Computed values

Q: What does PBEsol+DMFT give for NiAs-type niobium(II) sulfide (NbS) (at 5 GPa)?
A: The Sommerfeld constant is 3.534 mJ/(mol K²).